ZrTaW (No. 74)
functional: PBEsol
unit cell volume (Z = 4): 222.9 Å³